crystal	space group	system	method	calculated VBM–CBM gap [eV]	measured
LaSc₂Si₄	No. 71	-	HSE06	0.00	-
CsBi₂CuS₄	No. 36	-	HSE06	1.27	-
cubic magnesium stannide	-	-	HSE06	0.20	band gap = 0.33 eV (antifluorite, 0 K)
CrF3	R-3c	-	mTASK	1.95	-
RaLu₂F₈	No. 12	-	HSE06	9.20	-
C₃H₉Cl₂N₅	No. 2	-	HSE06	5.00	-
Nb2V3Ge	R-3m	-	r2SCAN	0.00	-
Sb2SeBr4	P1	-	HSE06	2.76	-
ordered GaSb₀.₅As₀.₅	No. 33	-	HSE06	1.07	GaSb0.5As0.5 (alloy, F-43m): band gap = 0.81 eV
In₂SeS₂	No. 166	-	HSE06	1.06	-
Sr₂Pt₃AuGe₄	No. 115	-	r2SCAN	0.00	-
B₇N₄As₃	No. 119	at the lattice parameters of B₇N₄P₃	HSEsol	0.44	-
Ta₄Nb₃	No. 191	at the lattice parameters of Ta₄V₃	vdW-DF-cx	0.00	-
dimagnesium carbide	No. 225	-	GW (G0W0 from r²SCAN)	1.64	-
ordered CdS₀.₅Se₀.₂₅Te₀.₂₅	No. 82	-	DD-RSH-CAM	1.98	-
Ti₂VC(11-20) slab	No. 194	7.3 Å thick film	HSE06	0.00	-
Na2SbAsSe4	C2	-	HSE06	0.95	-
In₅GaSe₆	No. 8	biaxially strained by -1% in the (001) plane	N12-SX	1.53	-
YAcCr₂O₈	No. 22	-	HSE06	2.12	-
ordered Cd₀.₂₅Zn₀.₂₅Hg₀.₅S₀.₂₅Te₀.₇₅	No. 38	biaxially strained by -1.6% in the (001) plane	B3PW91	0.99	-
NbNi3	Pmmn	-	PBEsol+DMFT	0.00	-
Cs₂KAsF₆	No. 225	-	PBEsol	4.58	-
Ca₂GeAs₂	No. 36	-	HSE06	0.53	-
HfPtS₂Se₂	No. 164	-	optB88-vdW	0.37	-
SnSeS₄	No. 10	-	HSE06	1.58	-
Ag2GeSiTe4	Fmm2	-	HSE06	0.51	-
LiMn₅I₁₂	No. 12	-	r²SCAN+U+rVV10	0.00	-
Sc6YInO12	R-3	on the lattice of Sc6YGaO12	HSEsol	5.98	-
K₂HfCl₂I₄	No. 12	-1.2% uniaxial strain parallel to [001]	RS-DDH	4.00	-
MnCo₃Ga₄	No. 123	-	SCAN+rVV10	0.00	-
Ra3Zr2S7	I4/mmm	-	r²SCAN+rVV10	0.90	-
Ti2WRh	-	(110) film, about 9 Å thick, with Hf for the outermost Ti	r2SCAN	0.00	-